## Zr₄Ta₄HgAu₃ (space group I4mm)
MACE-MPA-0 (machine-learned potential) results
unit cell volume (24 atoms): 471.9 Å³

## Cd3HgSSe3 (space group Amm2)
PBEsol results
unit cell volume: 438.4 Å³
number of atoms in the cell: 16
volume per atom: 27.40 Å³

## Sb₂Se₂Te (space group R3m)
PBE+D3(BJ) results
unit cell volume (hexagonal axes): 417.8 Å³
number of formula units Z: 3

## GdB₆O₉(OH)₃ (space group R3c)
r²SCAN results
unit cell volume (hexagonal axes): 1274 Å³
number of formula units Z: 6

## Ru₂GeSi (space group Fm3̄m)
LDA results
unit cell volume: 202.6 Å³
number of formula units Z: 4

## CuHg2AlS4 (space group I-4)
rev-vdW-DF2 results
unit cell volume: 357.5 Å³
number of formula units Z: 2

## LaIr₂SiAs (space group I4mm)
AM05 results
unit cell volume (10 atoms): 175.1 Å³

## rock-salt HfC (space group Fm3̄m)
PET-MAD-S 1.6 (machine-learned potential) results
unit cell volume (8 atoms): 100.0 Å³